DFT results

With PBE, we obtain for lutetium borate (space group No. 62) a unit cell volume of 211.6 Å³ and a number of formula units Z of 4.